r²SCAN run on Ti2PdCu2 (space group Immm), (110) face finished: surface energy = 1.7 J/m²
r²SCAN run on Pb3Nb2ZrO9 (space group P-3m1) finished: density of states within about 0.4 eV of the Fermi level = 0.341 states/eV per atom
r²SCAN run on Ni3IrSi2 (space group Pmc21) finished: theoretical band gap with spin-orbit coupling = 0.00 eV
r²SCAN shifted to the HSE06 gap run on α-dicalcium silicate hydrate (Ca2SiO3(OH)2) finished: onset of direct absorption at 1 per μm = 6.84 eV, theoretical onset above band gap = 0.34 eV, onset of direct absorption at 10 per μm = 7.89 eV, direct absorption at 589 nm = 0.00 per μm, efficiency of an ideal solar cell 0.5 μm thick by direct absorption = 0.0 %
HSE06 run on NbPt3 (space group I4/mmm) finished: density of states within about 0.4 eV of the Fermi level = 0.364 states/eV per atom, shear modulus (Hill average) = 120.6 GPa, Young's modulus (Hill average) = 316.9 GPa, elastic constant C11 = 388.9 GPa, elastic constant C12 = 229.2 GPa, elastic constant C13 = 226.8 GPa
r²SCAN run on ordered CuGa0.5Al0.5Se2 (space group I-42m), at 600 K finished: median free path (heat carriers) = 74 nm, median speed (heat carriers) = 2.4 km/s, median lifetime (heat carriers) = 25 ps
r²SCAN run on ordered Cs1.5Rb0.5ZnSn (space group Pm) finished: formation energy = -0.3 eV per atom
r²SCAN run on LaAg6In6 (space group Immm) finished: mean Bader basin volume (La) = 24.4 Å³, mean Bader basin volume (Ag) = 19.7 Å³, mean Bader basin volume (In) = 22.3 Å³
HSE06 run on Sr3U4N9 (space group R3) finished: theoretical least direct gap = 1.22 eV
r²SCAN run on Zr8Co3Au (space group C222) finished: mean Bader charge (Zr) = 0.86 e, mean Bader charge (Co) = -1.62 e, mean Bader charge (Au) = -2.05 e
r²SCAN+rVV10 run on Hf2TiN (space group P63/mmc) finished: formation energy = -1.0 eV per atom
r²SCAN run on Sc4Ni3Ru (space group Im-3m) finished: bulk modulus = 126 GPa
PBEsol+U+V run on NiV2Te2O10 (space group P-1), element: V finished: mean U by linear response = 6.91 eV, mean V to the ligands by linear response = 1.27 eV, d share of the valence-band top by PBEsol+U+V = 3 %
HSE06+D3(BJ) run on BSeF (space group R3m) finished: theoretical smallest direct gap = 5.143 eV
r²SCAN run on Y5Mg4Hf (space group P4/mmm) finished: formation energy = 0.0 eV per atom
r²SCAN run on Te substituting for Ge or Si at the C49-TiSi2(010)/Si0.5Ge0.5(001) interface, 0.81×10¹⁴ per cm² (remark: an idealized interface; this method failed its lab check) finished: segregation energy (from the interior of Si0.5Ge0.5) = -2.50 eV, segregation energy (from the interior of C49-TiSi2) = -2.58 eV, shift of the electron barrier (doped less clean) = 0.02 eV